DFT results

DFT (r2SCAN) gives AgIn5O8 (F-43m) (600 K) a κL of 1.3 W/m·K, a phonon thermal conductivity of the isotopically pure crystal of 1.3 W/m·K, a polycrystalline lattice thermal conductivity (100 nm grain size) of 1.2 W/m·K, a lattice thermal diffusivity of 0.45 mm²/s, an isochoric heat capacity per unit volume of 2.83 MJ/(m³ K) and a heat-capacity-weighted mean anharmonic linewidth relative to frequency (%) of 5.9.
DFT (r2SCAN) predicts that the (010) facet of Mo2RuS4 (P-1) (S-terminated, with MoS beneath, from the bulk band edges) has a surface electron affinity of 4.56 eV.
DFT (r2SCAN) predicts that GeInSr (C2/m) has a volume per atom of 27.2 Å³/atom.
DFT (r2SCAN) gives Ga2S2Te (I41md) (remark: doubtful) a hole effective mass (harmonic mean over directions) of 1.701 m₀.
DFT (r2SCAN) gives Ag3AuIn4Sr2 (P-4m2) an avg. Bader vol. (Sr) of 21.1 Å3, an avg. Bader vol. (Ag) of 26.4 Å3, an avg. Bader vol. (Au) of 28.9 Å3 and an avg. Bader vol. (In) of 25.8 Å3.
hybrid DFT (HSE06) gives the (101) facet of AlGaSe4Sr (P4/nbm) (7.2 Å thick) a surface ionization potential (IP) of 6.29 eV.
r2SCAN shifted to the HSE06 gap gives AgHfSi2O7 (C2) a refractive index at 589 nm at 37° to the c axis of 2.10, a n (E ∥ b, λ = 589 nm) of 2.82 and an index of refraction at 589 nm along a principal axis tilted 50° from a of 2.88.
DFT (r2SCAN) gives AuY (Cmcm) a per-atom electron population of the occupied Y(4d) states of 2.1, a DOS-weighted average of E − EF over occupied Y 4d states of -2.38 eV, a per-atom electron population of the occupied Au(5d) states of 9.5 and a DOS-weighted average of E − EF over occupied Au 5d states of -5.18 eV.
HSE06+D3 predicts that SbSc (F-43m) has a static dielectric constant κ of 10.8.
r2SCAN+rVV10 predicts that AsTe (P-1) (300 K) has a 3rd-order/2nd-order force ratio in percent for thermal displacements with classical statistics of 20, a 100 × τ_4ph⁻¹/τ_total⁻¹ for heat-carrying modes of 19 and a tunnelling contribution as a percentage of thermal conductivity of 6.
r2SCAN+rVV10 predicts that AgAs2CsSi (Cmme) has a volume per atom of 28.5 Å³/atom.
r2SCAN with HSE06 band edges gives Ti5Si3 on Ge(001) an n-SBH of 0.55 eV and a p-SBH of 0.10 eV.
DFT (r2SCAN) gives AgHfIr2Mg2 (P4/mmm) an electron-phonon resistivity at 300 K of 9.3 μΩ cm.
DFT (r2SCAN) predicts that As4SeSn5 (C2/m) has an imaginary part of the interband dielectric function at 3 eV of 17 and an imaginary part of the interband dielectric function at 5 eV of 2.8.
revTPSS gives Ge2N3P (P21) a hole effective mass (harmonic mean over directions) of 0.549 m₀ and a median optical transition energy of 4.479 eV.
DFT (r2SCAN) gives BaGaGe2Zn (I-4m2) an avg. Bader vol. (Ba) of 25.9 Å3, an avg. Bader vol. (Zn) of 17.7 Å3, an avg. Bader vol. (Ga) of 19.8 Å3 and an avg. Bader vol. (Ge) of 24.3 Å3.
DFT (r2SCAN) gives Ga2O5Ti (P21) a C11 of 311 GPa, a C12 of 113 GPa, a C13 of 180 GPa, a C22 of 292 GPa, a C23 of 156 GPa and a C33 of 306 GPa.
PBE0 predicts that F_i–V_Ca in fluorite CaF2 (remark: the host may rearrange around v_Ca–F_i(+2); the host may rearrange around v_Ca–F_i(+1)) has a trap level Et − Ev (+2/+1) of 0.96 eV.
DFT (r2SCAN) predicts that Cr2InO8Rb (C2/m) has a per-atom electron population of the occupied Cr(3d) states of 3.9, an occupied Cr 3d band centre relative to the VBM of -3.45 eV, a per-atom electron population of the occupied O(2p) states of 4.7 and an occupied O 2p band centre relative to the VBM of -1.90 eV.
r2SCAN + spin-orbit coupling gives electrons in AgSSb (Pnma) (remark: The undoped crystal's own electrons and holes change the coefficient by 10 μV/K or more up to 10¹⁸ per cm³ at 300 K, up to 10¹⁹ at 600 K and up to 10²⁰ at 900 K, and the second set's often at heavier doping and lower temperature too. Those values hang on the gap, and on giving electrons and holes the same relaxation time. r2SCAN usually makes a gap too narrow) a peak thermoelectric power factor per relaxation time at 300 K of 12 ×10¹⁰ W/(m K² s), a peak thermoelectric power factor per relaxation time at 600 K of 25 ×10¹⁰ W/(m K² s) and a peak thermoelectric power factor per relaxation time at 900 K of 37 ×10¹⁰ W/(m K² s).
hybrid DFT (HSE06) predicts that the H_i defect in O3SnTa (C2) has a trap level Et − Ev (+1/0) of 0.06 eV and a trap depth Ec − Et (+1/0) of 0.00 eV.
DFT (r2SCAN) predicts that O12SnV4 (C2) has a Pugh ratio (K/G) of 1.94, a longitudinal sound velocity of 4.71 km/s, a transverse elastic wave velocity vt of 2.61 km/s, a vm of 2.90 km/s, a θD of 352 K and a κph,min of 0.92 W/m·K.
DFT (r2SCAN) predicts that BrF3FrSb (P-1) has a hole effective mass mh* at 10° to the [110] axis of 2.8 m₀ and an effective mass of holes at 11° to the a-axis of 16 m₀.
DFT (r2SCAN) gives Cr3Si4Y2 (Cmcm) a computed bandgap energy of 0.00 eV.
DFT (r2SCAN) predicts that Co2Zr13 (P-1) has a G of 25.9 GPa, a modulus of elasticity of 71.2 GPa, a Poisson coefficient of 0.38, a crystallographic density Dx of 6.66 g/cm3, an inverse volume compressibility of 95.6 GPa and an elastic anisotropy index Aᵁ of 0.68.
CHGNet 0.3.0 (machine-learned potential) predicts that Nb2NiO6 (C2/m) has a Hill-averaged shear modulus GH of 28.04 GPa, an aggregate Young's modulus Y (VRH) of 76.17 GPa, a ν_VRH of 0.358, a polycrystalline longitudinal elastic wave velocity vl of 5.055 km/s, a S-wave velocity of the polycrystalline material of 2.376 km/s and a θD from elastic constants of 341.7 K.
r2SCAN+rVV10 predicts that BiCa2Sn (P4/mmm) has an imaginary part of the interband dielectric function at 3 eV of 10 and an imaginary part of the interband dielectric function at 5 eV of 7.1.
MACE-MPA-0 (machine-learned potential) gives PdPtTi2 (P4/mmm) a lowest q = 0 optical phonon frequency ν_opt (minus sign if imaginary) of 82.99 1/cm.
hybrid DFT (HSE06) predicts that Dy2O6Rb3Tb (C2/m) (remark: 4f levels left out) has a computed smallest valence-to-conduction band separation at the same k-point of 5.16 eV.
r2SCAN+rVV10 predicts that As4IKO6 (P6/mmm) has an inverse volume compressibility of 30.2 GPa.
hybrid DFT (HSE06) gives O_i–Si_Hf in ordered Hf0.5Zr0.5O2 (Pc) (ordered alloy) a metastable trap level Et − Ev (-1/-2) of 1.64 eV and a metastable trap depth Ec − Et (-1/-2) of 3.95 eV.
DFT (r2SCAN) predicts that YSe (P63/mmc) has a C_abs/V of a small sphere in water (400–700 nm) of 46 μm²/μm³ and a C_abs/V of a small sphere in water (700–1350 nm) of 6.9 μm²/μm³.